Q: What does r²SCAN+rVV10 give for C12H10Cl2NNaO5 (P-1)?
A: The elastic stiffness C45 is -5.9 GPa, the elastic stiffness C46 is 2.2 GPa and the elastic stiffness C56 is -4.2 GPa.